Computed values

r2SCAN meta-GGA gives a neutral Zr vacancy in a sheet of zirconium monotelluride (ZrTe) (Zr-rich environment, 36 atoms per supercell) (remark: doubtful) an energy of formation of 0.89 eV.
PET-MAD-S 1.6 (machine-learned potential) gives a neutral Ta vacancy (6-fold site) in Ta3Si2 [P4/mbm] (30-atom cell, Si-rich) an energy of formation of 1.25 eV.
r2SCAN meta-GGA gives a neutral Nb vacancy in BNGS (Ba3Ga3NbSi2O14) [P321, #150] (Nb-rich chemical potentials) an energy of formation of 15.09 eV.
DFT (PBEsol) predicts that a neutral Ge antisite on the Sc site in Sc2HfPd3Ge3 [Amm2, #38] (vs. pure elements, 36 atoms/cell) has an energy of formation of 3.07 eV.
SG4 gives a neutral Mo vacancy in TiMoAl4 [I-4m2] (48-atom cell, from the pure elements) (remark: doubtful: it includes the strain energy of another functional's geometry) an energy of formation of 0.48 eV.
DFT-LDA gives a neutral interstitial H atom in Sc5Ir3 [P63/mcm, #193] (Ir-rich environment, 32 atoms per supercell) (remark: doubtful: it includes the strain energy of another functional's geometry) an energy of formation of -1.09 eV.
SG4 predicts that a neutral Zn antisite on the Au site (12-fold site) in LaAu9Zn3 [P-1, #2] (vs. pure elements, 26 atoms/cell) (remark: doubtful: it includes the strain energy of another functional's geometry) has an energy of formation of 0.01 eV.
r2SCAN+SOC gives a neutral interstitial Ag atom in barium disilicide (BaSi2) [P4332, #212] (Ba-rich environment, 48 atoms per supercell) (remark: doubtful: it includes the strain energy of another functional's geometry) an energy of formation of 2.49 eV.
r2SCAN meta-GGA gives a neutral Mo antisite on the Co site in Mo4Co3 [Cmmm, #65] (Co-rich environment, 28 atoms per supercell) an energy of formation of 0.28 eV.
SevenNet-l3i5 (machine-learned potential) predicts that a neutral O vacancy (next to 1 Cu) in YCuO3 [Pnma, #62] (vs. pure elements, 40 atoms/cell) has an energy of formation of 1.45 eV.
r2SCAN meta-GGA gives a neutral Ru vacancy in Ca2CoRu3B4 [P-4m2, #115] (1c position, (x, y, z) = (0.5, 0.5, 0.5), ruthenium-rich environment) an energy of formation of 2.49 eV.
r2SCAN meta-GGA predicts that a neutral Bi vacancy in monoclinic barium bismuthate [C2/m, #12] (2a site (0, 0, 0), Bi-rich conditions) has an energy of formation of 3.76 eV.
DFT (PBEsol) gives a neutral Ir antisite on the Bi site in IrAgBi2O8 [P2/m, #10] (vs. pure elements, 24 atoms/cell) an energy of formation of 1.07 eV.
DFT-LDA predicts that a neutral interstitial H atom in Ti2TaB6 [P-31m, #162] (vs. pure elements, 27 atoms/cell) (remark: doubtful: it includes the strain energy of another functional's geometry) has an energy of formation of 1.50 eV.
HSE06 hybrid DFT predicts that a neutral O vacancy in Ag2ScAlSi4O12 [C2, #5] (O-rich chemical potentials) has an energy of formation of 4.97 eV.
r2SCAN meta-GGA gives a neutral O vacancy in cubic LaCuO3 (O-rich chemical potentials) (remark: Another defect let the crystal relax to a form that is 16 meV per atom lower, so the crystal is unstable at 0 K, and these numbers are for the undistorted form) an energy of formation of 1.20 eV.